{"formula": "BeMgSe2", "sg": "No. 122", "case": "absolute temperature 600 K", "xc": "r2SCAN", "lattice thermal conductivity within one 100 nm grain (a) [W/(m K)]": 5.5, "lattice thermal conductivity within one 100 nm grain (b) [W/(m K)]": 5.5, "lattice thermal conductivity within one 100 nm grain (c) [W/(m K)]": 4.9}
{"formula": "Li2Nb2S3Se", "sg": "No. 156", "case": "absolute temperature 300 K", "xc": "r2SCAN", "lattice thermal conductivity within one 100 nm grain (a) [W/(m K)]": 10, "lattice thermal conductivity within one 100 nm grain (b) [W/(m K)]": 10, "lattice thermal conductivity within one 100 nm grain (c) [W/(m K)]": 0.85}
{"formula": "Br2CY2", "sg": "No. 166", "case": "absolute temperature 300 K", "xc": "r2SCAN+rVV10", "lattice thermal conductivity within one 100 nm grain (a) [W/(m K)]": 6.6, "lattice thermal conductivity within one 100 nm grain (b) [W/(m K)]": 6.6, "lattice thermal conductivity within one 100 nm grain (c) [W/(m K)]": 0.69}
{"formula": "CrO5SrV", "sg": "No. 15", "case": "absolute temperature 600 K", "xc": "r2SCAN+U", "lattice thermal conductivity within one 100 nm grain (a) [W/(m K)]": 2.1, "lattice thermal conductivity within one 100 nm grain (b) [W/(m K)]": 2.0, "lattice thermal conductivity within one 100 nm grain (c) [W/(m K)]": 2.2}
{"formula": "Au2GaNiO6", "sg": "No. 15", "case": "absolute temperature 600 K", "xc": "r2SCAN+U", "lattice thermal conductivity within one 100 nm grain (a) [W/(m K)]": 4.4, "lattice thermal conductivity within one 100 nm grain (b) [W/(m K)]": 5.0, "lattice thermal conductivity within one 100 nm grain (c) [W/(m K)]": 2.6}
{"formula": "CdNa2STe", "sg": "No. 156", "case": "absolute temperature 300 K", "xc": "r2SCAN+rVV10", "lattice thermal conductivity within one 100 nm grain (a) [W/(m K)]": 1.1, "lattice thermal conductivity within one 100 nm grain (b) [W/(m K)]": 1.1, "lattice thermal conductivity within one 100 nm grain (c) [W/(m K)]": 0.58}
{"formula": "Ba3MgO9Sb2", "sg": "No. 164", "case": "absolute temperature 300 K", "xc": "r2SCAN", "lattice thermal conductivity within one 100 nm grain (a) [W/(m K)]": 3.9, "lattice thermal conductivity within one 100 nm grain (b) [W/(m K)]": 3.9, "lattice thermal conductivity within one 100 nm grain (c) [W/(m K)]": 3.4}
{"formula": "Al5AuTe8", "sg": "No. 111", "case": "absolute temperature 300 K", "xc": "r2SCAN+rVV10", "lattice thermal conductivity within one 100 nm grain (a) [W/(m K)]": 1.3, "lattice thermal conductivity within one 100 nm grain (b) [W/(m K)]": 1.3, "lattice thermal conductivity within one 100 nm grain (c) [W/(m K)]": 0.32}
{"formula": "LaNO2Zr", "sg": "No. 62", "case": "absolute temperature 300 K", "xc": "r2SCAN", "lattice thermal conductivity within one 100 nm grain (a) [W/(m K)]": 2.4, "lattice thermal conductivity within one 100 nm grain (b) [W/(m K)]": 3.2, "lattice thermal conductivity within one 100 nm grain (c) [W/(m K)]": 2.4}
{"formula": "Mg7NiO16Si4", "sg": "No. 2", "case": "absolute temperature 600 K", "xc": "r2SCAN+U", "lattice thermal conductivity within one 100 nm grain (a) [W/(m K)]": 5.2, "lattice thermal conductivity within one 100 nm grain (b) [W/(m K)]": 4.6, "lattice thermal conductivity within one 100 nm grain (c) [W/(m K)]": 2.5}
{"formula": "Cr5RbS8", "sg": "No. 12", "case": "absolute temperature 600 K", "xc": "r2SCAN", "lattice thermal conductivity within one 100 nm grain (a) [W/(m K)]": 1.4, "lattice thermal conductivity within one 100 nm grain (b) [W/(m K)]": 4.6, "lattice thermal conductivity within one 100 nm grain (c) [W/(m K)]": 1.1}
{"formula": "Ba2FMnO3", "sg": "No. 129", "case": "absolute temperature 300 K", "xc": "r2SCAN+U", "lattice thermal conductivity within one 100 nm grain (a) [W/(m K)]": 3.4, "lattice thermal conductivity within one 100 nm grain (b) [W/(m K)]": 3.4, "lattice thermal conductivity within one 100 nm grain (c) [W/(m K)]": 1.2}
{"formula": "O2SSc2", "sg": "No. 194", "case": "absolute temperature 600 K", "xc": "r2SCAN", "lattice thermal conductivity within one 100 nm grain (a) [W/(m K)]": 6.6, "lattice thermal conductivity within one 100 nm grain (b) [W/(m K)]": 6.6, "lattice thermal conductivity within one 100 nm grain (c) [W/(m K)]": 4.4}
{"formula": "CaGeF", "sg": "R-3m", "case": "at 300 K", "xc": "r2SCAN", "lattice thermal conductivity within one 100 nm grain (a) [W/(m K)]": 3.0, "lattice thermal conductivity within one 100 nm grain (b) [W/(m K)]": 3.0, "lattice thermal conductivity within one 100 nm grain (c) [W/(m K)]": 2.7}
{"formula": "CrGaS3", "sg": "No. 15", "case": "absolute temperature 600 K", "xc": "r2SCAN", "lattice thermal conductivity within one 100 nm grain (a) [W/(m K)]": 1.5, "lattice thermal conductivity within one 100 nm grain (b) [W/(m K)]": 1.9, "lattice thermal conductivity within one 100 nm grain (c) [W/(m K)]": 2.5}
{"formula": "F4Hf", "sg": "No. 15", "case": "absolute temperature 300 K", "xc": "r2SCAN", "lattice thermal conductivity within one 100 nm grain (a) [W/(m K)]": 2.2, "lattice thermal conductivity within one 100 nm grain (b) [W/(m K)]": 2.1, "lattice thermal conductivity within one 100 nm grain (c) [W/(m K)]": 2.5}
{"formula": "Y-211 (BaCuO5Y2)", "case": "absolute temperature 600 K", "xc": "r2SCAN", "lattice thermal conductivity within one 100 nm grain (a) [W/(m K)]": 1.8, "lattice thermal conductivity within one 100 nm grain (b) [W/(m K)]": 2.3, "lattice thermal conductivity within one 100 nm grain (c) [W/(m K)]": 1.6}
{"formula": "GdCuS2", "sg": "P21/c", "case": "at 300 K", "xc": "r2SCAN", "lattice thermal conductivity within one 100 nm grain (a) [W/(m K)]": 1.1, "lattice thermal conductivity within one 100 nm grain (b) [W/(m K)]": 1.5, "lattice thermal conductivity within one 100 nm grain (c) [W/(m K)]": 1.4}
{"formula": "BeO", "sg": "No. 176", "case": "absolute temperature 300 K", "xc": "r2SCAN", "lattice thermal conductivity within one 100 nm grain (a) [W/(m K)]": 20, "lattice thermal conductivity within one 100 nm grain (b) [W/(m K)]": 20, "lattice thermal conductivity within one 100 nm grain (c) [W/(m K)]": 66}
{"formula": "CuInSrTe3", "sg": "No. 11", "case": "absolute temperature 300 K", "xc": "r2SCAN+rVV10", "lattice thermal conductivity within one 100 nm grain (a) [W/(m K)]": 0.66, "lattice thermal conductivity within one 100 nm grain (b) [W/(m K)]": 1.2, "lattice thermal conductivity within one 100 nm grain (c) [W/(m K)]": 0.60}
{"formula": "CHo2N2O2", "sg": "No. 164", "case": "absolute temperature 300 K", "xc": "r2SCAN", "lattice thermal conductivity within one 100 nm grain (a) [W/(m K)]": 7.8, "lattice thermal conductivity within one 100 nm grain (b) [W/(m K)]": 7.8, "lattice thermal conductivity within one 100 nm grain (c) [W/(m K)]": 3.9}
{"formula": "CrO6SbSn", "sg": "No. 102", "case": "absolute temperature 600 K", "xc": "r2SCAN+U", "lattice thermal conductivity within one 100 nm grain (a) [W/(m K)]": 8.8, "lattice thermal conductivity within one 100 nm grain (b) [W/(m K)]": 8.8, "lattice thermal conductivity within one 100 nm grain (c) [W/(m K)]": 9.1}
{"formula": "AlNNd2O3", "sg": "No. 107", "case": "absolute temperature 300 K", "xc": "r2SCAN", "lattice thermal conductivity within one 100 nm grain (a) [W/(m K)]": 6.2, "lattice thermal conductivity within one 100 nm grain (b) [W/(m K)]": 6.2, "lattice thermal conductivity within one 100 nm grain (c) [W/(m K)]": 4.8}
{"formula": "Fe3O8Sr2Y", "sg": "No. 123", "case": "absolute temperature 300 K", "xc": "r2SCAN+U", "lattice thermal conductivity within one 100 nm grain (a) [W/(m K)]": 4.0, "lattice thermal conductivity within one 100 nm grain (b) [W/(m K)]": 4.0, "lattice thermal conductivity within one 100 nm grain (c) [W/(m K)]": 2.4}
{"formula": "double perovskite HoO6RuSr2", "case": "absolute temperature 300 K", "xc": "r2SCAN", "lattice thermal conductivity within one 100 nm grain (a) [W/(m K)]": 2.4, "lattice thermal conductivity within one 100 nm grain (b) [W/(m K)]": 2.4, "lattice thermal conductivity within one 100 nm grain (c) [W/(m K)]": 2.5}
{"formula": "ScSbO4", "sg": "Cmmm", "case": "at 600 K", "xc": "r2SCAN", "lattice thermal conductivity within one 100 nm grain (a) [W/(m K)]": 8.9, "lattice thermal conductivity within one 100 nm grain (b) [W/(m K)]": 6.4, "lattice thermal conductivity within one 100 nm grain (c) [W/(m K)]": 17}
{"formula": "Sr3YCoO6", "sg": "R-3c", "case": "at 600 K", "xc": "r2SCAN+U", "lattice thermal conductivity within one 100 nm grain (a) [W/(m K)]": 2.6, "lattice thermal conductivity within one 100 nm grain (b) [W/(m K)]": 2.6, "lattice thermal conductivity within one 100 nm grain (c) [W/(m K)]": 4.0}
{"formula": "Cu2Sc2Ge4O13", "sg": "P21/m", "case": "at 300 K", "xc": "r2SCAN", "lattice thermal conductivity within one 100 nm grain (a) [W/(m K)]": 2.1, "lattice thermal conductivity within one 100 nm grain (b) [W/(m K)]": 2.2, "lattice thermal conductivity within one 100 nm grain (c) [W/(m K)]": 3.2}
{"formula": "As4Ba2CaIn2", "sg": "No. 12", "case": "absolute temperature 600 K", "xc": "r2SCAN+rVV10", "lattice thermal conductivity within one 100 nm grain (a) [W/(m K)]": 0.57, "lattice thermal conductivity within one 100 nm grain (b) [W/(m K)]": 0.93, "lattice thermal conductivity within one 100 nm grain (c) [W/(m K)]": 0.55}
{"formula": "Cu2FeGeS4", "sg": "I-42m", "case": "at 300 K", "xc": "r2SCAN", "lattice thermal conductivity within one 100 nm grain (a) [W/(m K)]": 4.1, "lattice thermal conductivity within one 100 nm grain (b) [W/(m K)]": 4.1, "lattice thermal conductivity within one 100 nm grain (c) [W/(m K)]": 3.6}
{"formula": "MgMnSc4S8", "sg": "R3m", "case": "at 600 K", "xc": "r2SCAN", "lattice thermal conductivity within one 100 nm grain (a) [W/(m K)]": 1.8, "lattice thermal conductivity within one 100 nm grain (b) [W/(m K)]": 1.8, "lattice thermal conductivity within one 100 nm grain (c) [W/(m K)]": 1.6}
{"formula": "orthorhombic FeTe2", "case": "absolute temperature 300 K", "xc": "r2SCAN", "lattice thermal conductivity within one 100 nm grain (a) [W/(m K)]": 10, "lattice thermal conductivity within one 100 nm grain (b) [W/(m K)]": 9.3, "lattice thermal conductivity within one 100 nm grain (c) [W/(m K)]": 10}